DFT results

We ran SCAN+rVV10 on Zr3TaC4 (space group Cmmm) and found that its unit cell volume is 198.3 Å³ and its number of formula units Z is 2.
We ran r2SCAN meta-GGA on Al2WN4 (space group I-42d) and found that its unit cell volume is 333.2 Å³ and its number of atoms in the cell is 28.